{"compound": "Ba2GaNbO6", "space_group": "Fm-3m", "method": "MACE-MPA-0+D3(BJ) (machine-learned potential)", "formation energy [eV per atom]": -2.8}
{"compound": "Al4C2SeS", "space_group": "I-4", "system": "v_S defect", "method": "r²SCAN with HSE06 band edges", "remark": "further charges may be stable", "emission width at 300 K (hole capture at charge +1) [eV]": 0.44}
{"compound": "InAl5N4Sb2", "space_group": "R3", "method": "PET-OMat-S (machine-learned potential)", "elastic constant C44 [GPa]": 22.02, "Poisson's ratio (Hill average)": 0.315, "longitudinal speed of sound in a polycrystal [km/s]": 5.433, "transverse speed of sound in a polycrystal [km/s]": 2.825, "elastic Debye temperature [K]": 358.1}
{"compound": "Ac2SnTe", "space_group": "I41/amd", "method": "Boltzmann equation in r²SCAN+rVV10", "remark": "without scattering by electrons; metallic, and in good metals electrons carry most of the heat; the lattice part leaves out scattering by electrons, so may be too high", "ratio of the best direction's lattice thermal conductivity to the worst's at 300 K by the Boltzmann equation in r2SCAN": 1.47, "lattice thermal conductivity in its worst direction at 300 K by the Boltzmann equation in r2SCAN [W/(m K)]": 8.38, "mean lattice thermal conductivity at 300 K by the Boltzmann equation in r2SCAN [W/(m K)]": 11.01}
{"compound": "H5BNCl", "space_group": "Cmc21", "method": "r²SCAN+rVV10", "electrons per atom (filled shells, N 2p)": 4.2, "band centre from the valence band top (filled shells, N 2p) [eV]": -6.66, "electrons per atom (filled shells, H 1s)": 0.7, "band centre from the valence band top (filled shells, H 1s) [eV]": -4.42, "electrons per atom (filled shells, B 2p)": 2.1, "band centre from the valence band top (filled shells, B 2p) [eV]": -2.54}
{"compound": "Ti7TaC8", "space_group": "Fm-3m", "method": "r2SCAN meta-GGA", "highest mode slope [cm-1/GPa]": 3.3, "highest mode Gruneisen parameter": 1.15, "least Gruneisen parameter of modes from 50 cm-1": 1.09, "bulk modulus [GPa]": 272}
{"compound": "Cu2HgSiS4", "space_group": "I-42m", "method": "r2SCAN meta-GGA", "thermal pressure at 300 K (a) [MPa/K]": 2.5, "thermal pressure at 300 K (b) [MPa/K]": 2.5, "thermal pressure at 300 K (c) [MPa/K]": 2.3}
{"compound": "LiRa2RuO6", "space_group": "Fm-3m", "method": "HSE06 hybrid DFT", "computed least direct gap [eV]": 0.45}
{"compound": "bixbyite In2O3", "space_group": "Ia-3", "system": "C on O's site next to Sn on In's site", "method": "PBE0", "remark": "C_O–Sn_In(+5) may not be converged; the host may rearrange around C_O(+4)", "binding energy (positive if they attract) (C_O(+4) + Sn_In(+1) → C_O–Sn_In(+5)) [eV]": -0.77}
{"compound": "NiIn4", "space_group": "Pm-3m", "method": "DFT (PBEsol)", "lowest optical phonon at the zone centre (negative if imaginary) [cm⁻¹]": 39.51}
{"compound": "Ca3YMn4O12", "space_group": "Pm", "method": "HSE06 hybrid DFT", "computed gap of one spin [eV]": 4.08}
{"compound": "YWN3", "space_group": "P21/m", "system": "v_N defect, site 2e at 0.56 0.25 0.66", "method": "r²SCAN with HSE06 band edges", "remark": "further charges may be stable", "zero phonon line (hole capture at charge +2) [eV]": 1.48, "relaxation energy (hole capture at charge +2) [eV]": 0.81, "mean phonon energy (hole capture at charge +2) [meV]": 48, "lower bound on the Huang Rhys factor (hole capture at charge +2)": 16.7, "classical barrier to nonradiative capture (hole capture at charge +2) [eV]": 0.14, "emission peak if radiative (hole capture at charge +2) [eV]": 0.68}